First-principles data

B19 TiPd was studied in SevenNet-l3i5 (machine-learned potential), where its cell volume V equals 63.22 Å³, its number of formula units Z equals 2 and its volume per atom equals 15.80 Å³.